Computed values

| formula | symmetry | functional | result |
|---|---|---|---|
| NiPt | C2/m | r2SCAN | calculated density 16 g/cc |
| Rb8Sb2Se | Immm | r2SCAN+rVV10 | energy above the convex hull 12 meV/atom; energy of cohesion 2.07 eV atom⁻¹; calculated density 3.56 g/cc; energy of formation including the spin-orbit interaction -0.709 eV atom⁻¹ |